Sc3Cu4 [I4/mmm] / r2SCAN meta-GGA / electron population outside the atomic regions per formula unit: 0.16
Sr3MnN3 [P6_3/m] / r2SCAN meta-GGA / electron population outside the atomic regions per formula unit: 0.11
La6Mg2N [Fm-3m] / r2SCAN meta-GGA / electron population outside the atomic regions per formula unit: 0.18
Fr8Br4Cl3 [C2/m] / r2SCAN+rVV10 / electron population outside the atomic regions per formula unit: 0.28
La3Mg4Al2 [C2/m] / r2SCAN meta-GGA / electron population outside the atomic regions per formula unit: 0.35
La5Y7 [C2/m] / r2SCAN meta-GGA / electron population outside the atomic regions per formula unit: 0.35
Rh2CuAl8 [C2/m] / r2SCAN meta-GGA / electron population outside the atomic regions per formula unit: 0.34